DFT results

formula & space group & case & functional & Seebeck coefficient α for a doping density of 1e+18/cm³ at 900 K [μV K⁻¹] & Seebeck coefficient α for a doping density of 1e+19/cm³ at 900 K [μV K⁻¹] & Seebeck coefficient α for a doping density of 1e+20/cm³ at 900 K [μV K⁻¹] & Seebeck coefficient α for a doping density of 1e+21/cm³ at 900 K [μV K⁻¹] \\
\hline
Ba3O9SrTa2 & P-3m1 & free holes & r²SCAN+SOC & 858 & 660 & 462 & 263 \\